DFT results

formula; symmetry; case; theory; result
Ti2InGa; P4/mmm; -; PBEsol+DMFT; Sommerfeld constant 9.436 mJ/(mol K²)
B2 CoSc(110) slab; -; 6.5 Å slab; PBEsol+DMFT; Sommerfeld constant 9.288 mJ/(mol K²)
BaIn11; I41/amd; -; r2SCAN; "cohesive energy of the solid 2.53 eV per atom; density of states at the Fermi energy 0.44 per eV per atom; band-structure Sommerfeld coefficient γ_band 12.4 mJ/(mol K²); calculated density 6.78 g/cm^3"
cubic SnNi6Sb; Fm-3m; (1+1) SL; PBEsol+DMFT; Sommerfeld constant 11.872 mJ/(mol K²)
EuMgH4; Cmc21; -; r2SCAN; "50 K vibrational entropy 12.0 J/(mol K); 100 K vibrational entropy 30.0 J/(mol K); 200 K vibrational entropy 60.6 J/(mol K); 298 K vibrational entropy 85.8 J/(mol K); 600 K vibrational entropy 153.6 J/(mol K); 1000 K vibrational entropy 217.8 J/(mol K)"
orthorhombic Sc2Te3 (scandium(III) telluride); Immm; -; r2SCAN; "minimum optical phonon frequency ω_min at the Γ point (imaginary modes negative) 54.48 cm^-1; linear CTE α_avg (300 K) 12.80 10⁻⁶/K; Gruneisen gamma at room temperature 1.036; heat capacity at constant pressure (300 K) 121.45 J/(mol K); standard entropy at 298.15 K 203.65 J/(mol K)"
Sc5Rh4Pd; P4/mmm; -; r2SCAN; "E_above_hull 6 meV per atom; cohesive energy of the solid 5.63 eV per atom; density of states at the Fermi energy 0.43 per eV per atom; band-structure Sommerfeld coefficient γ_band 10.2 mJ/(mol K²); calculated density 7.34 g/cm^3"
Ir7Pd2; P-62m; -; PBEsol+DMFT; Sommerfeld constant 28.746 mJ/(mol K²)